According to PBEsol+DMFT, an orthorhombic PdIrTe3(010) slab (Cmc21) (10.4 Å thick film) has a coefficient of the T-linear term in the electronic heat capacity of 11.350 mJ/(mol K²). At the PBEsol+DMFT level, tetragonal ZrNi2Si2 (I4/mmm) shows a coefficient of the T-linear term in the electronic heat capacity of 6.380 mJ/(mol K²). At the PBEsol+DMFT level, Ca2CrP3 (P-1) (-1% biaxial strain in the (001) plane) shows a coefficient of the T-linear term in the electronic heat capacity of 7.734 mJ/(mol K²). According to r²SCAN, monoclinic Cu3Ag7 (Cm) has a ΔE_hull of 63 meV/atom, an E_coh per atom of 3.11 eV per atom, a N(E_F) of 0.26 per eV per atom, an unrenormalised electronic heat capacity coefficient of 6.2 mJ/(mol K²) and a density ρ of 10.09 g/cm^3. At the PBEsol+DMFT level, rhombohedral RuCo2Ni2 (R-3m) (+1.6% equibiaxial strain in (0001)) shows a coefficient of the T-linear term in the electronic heat capacity of 64.90 mJ/(mol K²). At the r²SCAN level, orthorhombic Ti6Mn5Fe (Immm) shows a ΔE_hull of 6 meV/atom, an E_coh per atom of 4.21 eV per atom, a N(E_F) of 0.84 per eV per atom, an unrenormalised electronic heat capacity coefficient of 23.8 mJ/(mol K²) and a density ρ of 6.22 g/cm^3. At the PBEsol+DMFT level, tetragonal CoPd2Al3 (P4/mmm) shows a coefficient of the T-linear term in the electronic heat capacity of 14.178 mJ/(mol K²). According to r²SCAN, hexagonal AgZn3 (P-6m2) has a ΔE_hull of 19 meV/atom, an E_coh per atom of 1.84 eV per atom, a N(E_F) of 0.23 per eV per atom, an unrenormalised electronic heat capacity coefficient of 2.16 mJ/(mol K²) and a density ρ of 8.42 g/cm^3. According to r²SCAN, rhombohedral KZn2(BO3)Br2 (R32) has a phonon contribution to the entropy (T = 50 K) of 47.7 J/(mol K), a phonon contribution to the entropy (T = 100 K) of 110.7 J/(mol K), a phonon contribution to the entropy (T = 200 K) of 203.4 J/(mol K), a phonon contribution to the entropy (T = 298 K) of 269.1 J/(mol K), a phonon contribution to the entropy (T = 600 K) of 402.3 J/(mol K) and a phonon contribution to the entropy (T = 1000 K) of 510.3 J/(mol K). Measurements on PbO2 (β, tetragonal, P42/mnm) find a heat capacity of 64.6 J/(mol K) (298 K). At the r²SCAN level, orthorhombic PbO2 (Pnma) shows a C_v(50 K) of 12.9 J/(mol K), a C_v(100 K) of 27.9 J/(mol K), a C_v(200 K) of 50.4 J/(mol K), a C_v(298 K) of 61.2 J/(mol K), a C_v(600 K) of 70.8 J/(mol K) and a C_v(1000 K) of 73.2 J/(mol K). Experiment gives BiBr3 (P21/c) a standard entropy of 43.4 cal/(mol K) (298 K). According to r²SCAN+rVV10, monoclinic BiBr3 (C2/m) has a phonon contribution to the entropy (T = 50 K) of 52.0 J/(mol K), a phonon contribution to the entropy (T = 100 K) of 102.8 J/(mol K), a phonon contribution to the entropy (T = 200 K) of 166.0 J/(mol K), a phonon contribution to the entropy (T = 298 K) of 204.8 J/(mol K), a phonon contribution to the entropy (T = 600 K) of 273.6 J/(mol K) and a phonon contribution to the entropy (T = 1000 K) of 324.4 J/(mol K). According to r²SCAN+DMFT at 600 K with a fixed double counting, monoclinic Ni2Al5 (C2/c) has a spectral weight on magnetic ions normalised to the total at the poorer edge of the DMFT energy gap, assigned 0 if there is no gap or a broad band sets it of 0.00 % and an electronic heat capacity coefficient by DMFT of 4.2 mJ/(mol K²). According to PBEsol+DMFT, rhombohedral LaCuO3 (R-3c) has a coefficient of the T-linear term in the electronic heat capacity of 3.695 mJ/(mol K²). At the r²SCAN level, tetragonal LaZn2Sn2 (I4/mmm) shows a ΔE_hull of 53 meV/atom, an E_coh per atom of 3.12 eV per atom, a N(E_F) of 0.24 per eV per atom, an unrenormalised electronic heat capacity coefficient of 2.85 mJ/(mol K²), a density ρ of 7.16 g/cm^3 and an energy of formation including the spin-orbit interaction of -0.438 eV per atom. At the r²SCAN level, orthorhombic Sc2SiAs (Cmcm) shows a ΔE_hull of 31 meV/atom, an E_coh per atom of 5.10 eV per atom, a N(E_F) of 0.30 per eV per atom, an unrenormalised electronic heat capacity coefficient of 2.84 mJ/(mol K²) and a density ρ of 4.12 g/cm^3. According to r²SCAN+rVV10, monoclinic Hg3Tl4O2 (C2/m) has a ΔE_hull of 88 meV/atom, an E_coh per atom of 2.29 eV per atom, a N(E_F) of 0.03 per eV per atom, an unrenormalised electronic heat capacity coefficient of 0.63 mJ/(mol K²), a density ρ of 10.75 g/cm^3 and an energy of formation including the spin-orbit interaction of -0.310 eV per atom.